Computed values

Compound, Space group, Functional, Superconducting gap without 4f moments [meV], Gap spread without 4f moments [%], London penetration depth without 4f moments [nm], Coherence length without 4f moments [nm], Sommerfeld coefficient with phonon enhancement [mJ/(K² mol of formula units)], States of both spins at Fermi level [per eV per atom]
SmMgPd, P-62m, r2SCAN, 0.19, 32, 75, 240, 8.7, 0.78